DFT results

[r2SCAN+U] BiFe2PaO8 [I-4m2, no. 119]: mean Bader basin volume V_Bader of Bi = 12.7 Å^3, mean Bader basin volume V_Bader of Fe = 9.9 Å^3, mean Bader basin volume V_Bader of Pa = 14.7 Å^3, mean Bader basin volume V_Bader of O = 13.9 Å^3
[DFT-r2SCAN] Ho14Si4As13 [P-3m1]: ΔEf = -1.55 eV atom⁻¹